rVV10 predicts that Hf₃ZrSe₅Te₃ (space group P3m1) (same cell size and shape as Hf₃TiSe₅Te₃) has a lowest optical phonon frequency at Γ (imaginary shown as negative) of 15.97 cm-1. r2SCAN+D3 gives Te₂SeO₇ (space group Pmn2₁) (orbitals: O Se Te) a calculated ΔE (lowest direct gap − fundamental gap, free-standing 1L) of 0.23 eV, an ionisation energy of a free-standing layer of 8.50 eV, a vacuum level offset ΔE_vac between the two sides of an isolated layer of 0.00 eV, a calculated E_g(monolayer) − E_g(bulk) of 0.07 eV and an areal magnetization of an isolated monolayer of 0 μB per nm². DFT (r2SCAN) predicts that BaBiO(BO₃) (space group Pnma) has an average phonon frequency of the Ba atoms of 101 cm-1, an average phonon frequency of the Bi atoms of 108 cm-1, an average phonon frequency of the B atoms of 890 cm-1 and an average phonon frequency of the O atoms of 431 cm-1. r2SCAN+rVV10 gives NaAmSe₂ (space group R3̄m) a first-neighbor distance r(Am–Se) of 2.91 Å and a first-neighbor distance r(Na–Se) of 3.03 Å.